Computed values

With r²SCAN+rVV10, we obtain for Sc3AsTe (P21/m) a conventional cell volume of 224.6 Å³ and a number of formula units Z of 2. Calculations on Co3Ni4Pt2 (C2/m) with r2SCAN yield a conventional cell volume (18 atoms) of 212.8 Å³.